DFT results

Within r2SCAN with spin–orbit coupling, SrAg2O4 (I4_1/a) (remark: The undoped crystal's own electrons and holes change the coefficient by 10 μV/K or more up to 10¹⁹ per cm³ at 900 K, and the second set's often at heavier doping and lower temperature too. Those values hang on the gap, and on giving electrons and holes the same relaxation time. r2SCAN usually makes a gap too narrow. HSE06 gives these bands a gap of 2.47 eV; The holes are so heavy that they may hop rather than move in bands, which the calculation assumes) is found to have a undoped Seebeck coefficient with scattering by density of states (900 K) of -649 μV/K.
Within r2SCAN with spin–orbit coupling, Hf2Ni2AlSb (I-42d) (remark: The undoped crystal's own electrons and holes change the coefficient by 10 μV/K or more up to 10¹⁹ per cm³ at 600 K and up to 10²⁰ at 900 K, and the second set's often at heavier doping and lower temperature too. Those values, of which some even have their sign reversed, hang on the gap, and on giving electrons and holes the same relaxation time. HSE06 gives these bands a gap of 0.59 eV) is found to have a undoped Seebeck coefficient with scattering by density of states (300 K) of -886 μV/K, a undoped Seebeck coefficient with scattering by density of states (600 K) of -502 μV/K and a undoped Seebeck coefficient with scattering by density of states (900 K) of -370 μV/K.